Mg8RuSn2 (Immm) by DFT (r2SCAN) => nearest-neighbour Mg–Ru distance 2.65 Å, nearest-neighbour spacing d(Mg–Mg) 2.90 Å, nearest-neighbour Mg–Sn distance 2.96 Å
C10H8Cu3I3N2S (P-1) by r2SCAN+rVV10 => nearest-neighbour Cu–I distance 2.58 Å
NaBaAlS3 (Pnma) by DFT (r2SCAN) => nearest-neighbour Al–S distance 2.20 Å, nearest-neighbour Na–S distance 2.75 Å, nearest-neighbour Ba–S distance 3.18 Å
La2PdAuGe2 (P-6m2) by DFT (r2SCAN) => nearest-neighbour Au–Ge distance 2.54 Å, nearest-neighbour Pd–Ge distance 2.54 Å, nearest-neighbour La–Pd distance 3.26 Å